Simulation summary

compound	symmetry	functional	volume [Å³/atom]
tetragonal Ba4AsP	P4/mmm	DFT (LDA)	36
hexagonal TiAuAl	P-6m2	DFT-HSE06	16